formula & symmetry & system & functional & thermoelectric power at 600 K and a carrier density of 1e+18 cm⁻³ [μV/K] & thermoelectric power at 600 K and a carrier density of 1e+19 cm⁻³ [μV/K] & thermoelectric power at 600 K and a carrier density of 1e+20 cm⁻³ [μV/K] & thermoelectric power at 600 K and a carrier density of 1e+21 cm⁻³ [μV/K] \\
\hline
BaTeS2 & Imm2 & holes & HSE06 with spin–orbit coupling & 546 & 350 & 172 & 71 \\